Simulation summary

[r2SCAN] Al2 Ga2 Re3 Si4 Tc1 in P4mm, tetragonal, (100) surface: workfunction = 4.2 eV
[PBEsol] L12 Pd₃Sn in Pm3̄m, cubic: lowest optical-branch frequency at the BZ center (negative for an imaginary mode) = 113.7 cm⁻¹
[r2SCAN+U+rVV10] Br3 Co1 in C2/m, monoclinic: plasma energy ħω_p = 1.60 eV, Fermi-surface rms average of v_F = 1.74 ×10⁵ m/s, λ × ρ_0 = 35.9 ×10⁻¹⁶ Ω m², ω_p,min = 1.31 eV, max. plasma freq. = 1.88 eV, figure of merit ρλ along the optimal transport axis = 27.9 ×10⁻¹⁶ Ω m²
[r2SCAN] C3 Cr2 Hf2 in C2/m, monoclinic, (201) surface: surface formation energy = 2.1 J m⁻²
[r2SCAN+rVV10] 12R-PbI₂: K/μ = 2.09, longitudinal sound velocity v_L = 1.97 km s⁻¹, sound velocity v_T (shear mode) = 1.06 km s⁻¹, average sound speed v_avg = 1.19 km s⁻¹, Debye characteristic temperature = 101 K, minimal lattice thermal conductivity (k_min) = 0.19 W/m-K [observed: PbI2 (CdI2 type, P-3m1): longitudinal speed of sound 1.975 km/s (298 K, Hill average from single-crystal constants, Brillouin scattering), transverse speed of sound 1.03 km/s (298 K, Hill average of single-crystal elastic constants, Brillouin scattering), Debye temperature 99.4 K (298 K, from elastic constants, Hill average from single-crystal constants, Brillouin scattering)]
[r2SCAN+SOC] C₁₃H₁₃BrF₃NO₅ in P1̄, triclinic: valence-band spin splitting = 0.00 meV, spin-splitting coefficient α_VB = 0.00 eV Å, CB spin splitting = 0.00 meV, spin-splitting parameter α of the conduction band = 0.00 eV Å
[r2SCAN] In1 Pt2 Y2 in P4/mbm, tetragonal: plasma frequency = 4.4 eV, Fermi-surface rms of the electron group velocity = 0.52 ×10⁶ m/s, Allen–Dynes logarithmically averaged phonon energy = 9.3 meV, Allen–Dynes root-mean-square phonon frequency ω_2 = 12 meV, λ⟨ω²⟩ = 74 meV², phonon energy at which the cumulative electron-phonon coupling λ(ω) reaches half its total = 8.9 meV
[r2SCAN+rVV10] Cl6 Cs1 Ge1 Y1 in P312, trigonal: C11 = 27.1 GPa, C12 = 21.7 GPa, C13 = 12.4 GPa, C33 = 12.8 GPa, C44 = 7.4 GPa, C15 = 3.9 GPa
[r2SCAN] zinc-blende InP in F4̄3m, cubic, P_In–V_In pair (remark: P_In–v_In(+1) can rearrange into a lower defect; P_In–v_In can rearrange into a lower defect; v_In can rearrange into a lower defect): binding energy (energy released on pairing) for P_In[+2] + V_In[-1] ⇌ (P_In-V_In)[+1] = 1.05 eV
[r2SCAN] Li2 O3 Pb1 in C2/c, monoclinic: electric field gradient (EFG) V_zz at lead nuclei = -9.56 ×10²¹ V/m², EFG asymmetry (Pb) = 0.11
[rVV10] In2 Mg1 Se4 in R3̄m, rhombohedral: mean atomic volume = 28 Å³/atom
[r2SCAN] Ca2 Sn2 Zn1 in C2/m, monoclinic: plasma energy ħω_p = 1.74 eV, Fermi-surface rms average of v_F = 3.80 ×10⁵ m/s, λ × ρ_0 = 70.8 ×10⁻¹⁶ Ω m², ω_p,min = 1.42 eV, max. plasma freq. = 2.05 eV, figure of merit ρλ along the optimal transport axis = 53.6 ×10⁻¹⁶ Ω m²
[r2SCAN+SOC] Mn2IrSi in I-4m2: magneto-crystalline anisotropy energy density K_MCA = 3.20 MJ/m³, magnetocrystalline anisotropy energy = 0.53 meV per magnetic atom
[r2SCAN with HSE06 band edges] SrCaSi in Pnma, interstitial Ca, in the growth that favours it most: formation energy for E_F in the middle of the band gap = 1.82 eV
[rigid-ion Morse (force field)] Ca1 O6 Sr1 Zr2 in Pmc2₁, orthorhombic: mean atomic volume = 13 Å³/atom
[r2SCAN+rVV10] La4 P1 Se2 Si1 in P2/m, monoclinic (remark: metallic, and in good metals electrons carry most of the heat): K/μ = 1.71, longitudinal sound velocity v_L = 4.74 km s⁻¹, sound velocity v_T (shear mode) = 2.72 km s⁻¹, average sound speed v_avg = 3.02 km s⁻¹, Debye characteristic temperature = 294 K, minimal lattice thermal conductivity (k_min) = 0.60 W/m-K